Q: What does r²SCAN+rVV10 give for La5Sn3 [P6_3/mcm]?
A: The cell volume V is 547.5 Å³ and the number of atoms in the cell is 16.

Q: What does r²SCAN+rVV10 give for S3SeTiZr [Cm]?
A: The cell volume V is 261.6 Å³ and the number of formula units Z is 2.

Q: What does PET-MAD-S 1.6 (machine-learned potential) give for Hg2Pb2Se5Zn [I-4m2]?
A: The cell volume V (20 atoms) is 636.9 Å³.

Task: estimate the DFT-PBEsol result for CoFe4Mn2NiPd4 [Pmm2].
Answer: cell volume V (Z = 1) 153.1 Å³